First-principles data

Compound, Symmetry, System, Method, Remark, Result, measured
cubic BaNi4Sb12, Im-3, -, DFT (r2SCAN), -, imaginary part of the dielectric constant due to interband transitions at 0.5 eV 66; imaginary part of the dielectric constant due to interband transitions at 0.75 eV 36; imaginary part of the dielectric constant due to interband transitions at 1 eV 27; imaginary part of the dielectric constant due to interband transitions at 1.25 eV 36; imaginary part of the dielectric constant due to interband transitions at 1.5 eV 30; imaginary part of the dielectric constant due to interband transitions at 2 eV 24, -
delta-Al(OH)3, -, -, r²SCAN shifted to the HSE06 gap, -, refractive index for 589 nm light polarised parallel to the a-axis 1.60; index of refraction along b at a wavelength of 589 nm 1.62; refractive index at 589 nm for light polarized along c 1.63, "Al(OH)3 (III): refractive index 1.583 (at 589 nm, possibly amorphous); Al(OH)3 (gibbsite, P21/c): refractive index 1.57 (at 589 nm, single value)"
monoclinic La4Ni3PdZn2, Cm, -, DFT (PBEsol), -, polycrystalline longitudinal sound velocity 3.744 km s⁻¹; polycrystalline shear wave velocity 1.682 km s⁻¹; Debye temperature derived from elastic moduli 207.4 K, -
orthorhombic HfSc5Au8, Cmmm, -, hybrid DFT (HSE06), -, alloy formation enthalpy from the I4/mmm parent compounds Sc3Au4 and Hf3Au4 26.51 meV per atom, -
film of Pt(111) [Fm-3m] on Ca2Si(001) [Pnma], -, -, r²SCAN+rVV10, this method failed a lab check: work of separation, work of interfacial separation 3.33 J/m^2, -
tavorite LiFe(SO4)F, P-1, -, r²SCAN+U, -, average Li Bader charge 0.92 e; average Fe Bader charge 1.60 e; average S Bader charge 4.09 e; average O Bader charge -1.45 e; average F Bader charge -0.82 e, -
rhombohedral CrMn4Co10Ga5, R-3m, -, DFT (r2SCAN), -, zz component of the Cr electric-field-gradient tensor in its principal axis system 0.55 ×10²¹ V/m²; EFG asymmetry parameter η at the Cr site 0.00; magnitude of the Cr quadrupole coupling constant 2.00 MHz; maximum chromium nuclear quadrupole resonance (NQR) frequency 1.00 MHz, -
Co5Ni4Pt4, I4/m, -, r²SCAN + spin-orbit coupling, -, MAE density 2.17 MJ/m³; anisotropy energy E_ani 0.24 meV per magnetic atom; anisotropy field Ba 5.3 T; magnetic hardness parameter √(K/(μ₀M_s²)) 1.59; upper bound on (BH)_max 215 kJ/m³; spin magnetisation 1.04 T, -
orthorhombic Li5ReN4, Pmmn, 300 K, DFT (r2SCAN), -, third-order force as a percentage of the second-order force for classical thermal displacements 17; 4ph percentage of the scattering rate of heat-carrying modes 4; off-diagonal contribution to lattice thermal conductivity in percent 5, -
tetragonal Cs4Ca2MgZnAs4, I-42m, -, DFT (PBEsol), -, average electron effective mass 0.17 mₑ, -
monoclinic EuAg2NiC16N12, Pm, -, r²SCAN+rVV10, -, formation energy per atom 0.4 eV/atom, -
orthorhombic SnS(010) surface, P2_12_12_1, "terminated by a half layer of Sn over Sn, from the bulk band edges", r²SCAN+rVV10, -, surface ionisation energy 5.1 eV, "SnS (Pnma): surface ionisation energy 4.71 eV (single crystal, 300 K, XPS)"